monoclinic CsCuCdSe2 (space group C2/m), neutral Cu monovacancy (V_{Cu}), 30-atom cell / LDA (remark: doubtful) / total spin moment ms of the cell: 0.493 μ_B / largest atomic spin magnetic moment: 0.151 μ_B